DFT results

Within PBE, Cs₂SiSe₄ (C2/m, No. 12) is found to have a conventional cell volume of 1080 Å³ and a number of formula units Z of 4.

SnNi₂Se₃ (P-3m1, No. 164) was studied in SevenNet-l3i5 (machine-learned potential), where its unit cell volume (Z = 2) equals 245.0 Å³.

HfNbN (P4/nmm, No. 129) was studied in HSE06, where its unit cell volume equals 84.00 Å³, its number of atoms in the cell equals 6 and its volume per atom equals 14.00 Å³.

Be₂BPN₄ (I-4, No. 82) was studied in r2SCAN, where its cell volume V equals 115.7 Å³ and its number of atoms in the cell equals 16.

AgTcBr₅ (C2/c, No. 15) was studied in r2SCAN+rVV10, where its unit cell volume equals 839.7 Å³, its number of atoms in the cell equals 28 and its volume per atom equals 29.99 Å³.

MnV₃Al₂B₄ (Cm, No. 8) was studied in MACE-MPA-0 (machine-learned potential), where its volume of the unit cell equals 199.0 Å³, its number of formula units Z equals 2 and its volume per atom equals 9.951 Å³.

Within LDA, Mn₃Fe₃Sn₂ (P-6m2, No. 187) is found to have a conventional cell volume of 102.3 Å³ and a number of atoms in the cell of 8.

Within SevenNet-l3i5 (machine-learned potential), Ba2LaTaO6 (R-3) is found to have a cell volume (hexagonal axes, 30 atoms) of 497.9 Å³ and a volume per atom of 16.60 Å³.